## CaPd3Ga5 in Cmcm
DFT-r2SCAN results
Ca 3d contribution to N(E_F) in states per eV per Ca atom: 0.23
Pd 4d contribution to N(E_F) in states per eV per Pd atom: 0.16
Ga 4s contribution to N(E_F) in states per eV per Ga atom: 0.048
Ga 4p contribution to N(E_F) in states per eV per Ga atom: 0.29

## CaPd4Zn2Al in R-3m
DFT-r2SCAN results
Ca 3d contribution to N(E_F) in states per eV per Ca atom: 0.32
Pd 4d contribution to N(E_F) in states per eV per Pd atom: 0.21
Zn 3d contribution to N(E_F) in states per eV per Zn atom: 0.010
Al 3p contribution to N(E_F) in states per eV per Al atom: 0.53

## Y4AlSi4 in C2/m
DFT-r2SCAN results
Y 4d contribution to N(E_F) in states per eV per Y atom: 0.67
Al 3p contribution to N(E_F) in states per eV per Al atom: 0.13
Si 3p contribution to N(E_F) in states per eV per Si atom: 0.20

## Mg2Ga7 in P-31m
DFT-r2SCAN results
Ga 4s contribution to N(E_F) in states per eV per Ga atom: 0.10
Ga 4p contribution to N(E_F) in states per eV per Ga atom: 0.28

## BiSn4Se5 in I4
r2SCAN+rVV10 results
Bi 6s contribution to N(E_F) in states per eV per Bi atom: 0.010
Bi 6p contribution to N(E_F) in states per eV per Bi atom: 0.77
Sn 5s contribution to N(E_F) in states per eV per Sn atom: 0.021
Sn 5p contribution to N(E_F) in states per eV per Sn atom: 0.33
Se 4p contribution to N(E_F) in states per eV per Se atom: 0.071

## Hg2TeS in R3m
r2SCAN+rVV10 results
Hg 5d contribution to N(E_F) in states per eV per Hg atom: 0.007
Te 5s contribution to N(E_F) in states per eV per Te atom: 0.00
Te 5p contribution to N(E_F) in states per eV per Te atom: 0.13
S 3p contribution to N(E_F) in states per eV per S atom: 0.018

## Mn2Fe2IrPtAl2 in P-4m2
DFT-r2SCAN results
Mn 3d contribution to N(E_F) in states per eV per Mn atom: 0.30
Fe 3d contribution to N(E_F) in states per eV per Fe atom: 0.68
Ir 5d contribution to N(E_F) in states per eV per Ir atom: 0.39
Pt 5d contribution to N(E_F) in states per eV per Pt atom: 0.20
Al 3p contribution to N(E_F) in states per eV per Al atom: 0.19

## Sr6Mg3Zn in P21/m
DFT-r2SCAN results
Sr 4d contribution to N(E_F) in states per eV per Sr atom: 1.03
Zn 3d contribution to N(E_F) in states per eV per Zn atom: 0.006

## Ti4Nb3Al in P4/mmm
DFT-r2SCAN results
Ti 3d contribution to N(E_F) in states per eV per Ti atom: 0.93
Nb 4d contribution to N(E_F) in states per eV per Nb atom: 0.97
Al 3p contribution to N(E_F) in states per eV per Al atom: 0.27

## BaCu2Sb4 in Fddd
r2SCAN+rVV10 results
Ba 5d contribution to N(E_F) in states per eV per Ba atom: 0.28
Cu 3d contribution to N(E_F) in states per eV per Cu atom: 0.094
Sb 5s contribution to N(E_F) in states per eV per Sb atom: 0.035
Sb 5p contribution to N(E_F) in states per eV per Sb atom: 0.32

## Mg8PtIn5 in I-4m2
DFT-r2SCAN results
Pt 5d contribution to N(E_F) in states per eV per Pt atom: 0.15
In 5s contribution to N(E_F) in states per eV per In atom: 0.11
In 5p contribution to N(E_F) in states per eV per In atom: 0.47

## ZrPdIn2 in Cmcm
DFT-r2SCAN results
Zr 4d contribution to N(E_F) in states per eV per Zr atom: 1.47
Pd 4d contribution to N(E_F) in states per eV per Pd atom: 0.31
In 5s contribution to N(E_F) in states per eV per In atom: 0.052
In 5p contribution to N(E_F) in states per eV per In atom: 0.22